{"formula": "Mo5Ge3", "sg": "P63/mcm", "xc": "SCAN", "unit cell volume (16 atoms) [Å³]": 240.3}
{"formula": "Y2Al3Si2", "sg": "C2/m", "xc": "r²SCAN", "unit cell volume (Z = 2) [Å³]": 266.5}
{"formula": "GeSi5N8", "sg": "I-4", "xc": "PET-MAD-S 1.6 (machine-learned potential)", "unit cell volume [Å³]": 274.8, "number of formula units Z": 2}
{"formula": "Cs2NaAlP2", "sg": "Ibam", "xc": "vdW-DF3-opt2", "unit cell volume [Å³]": 677.3, "number of atoms in the cell": 24}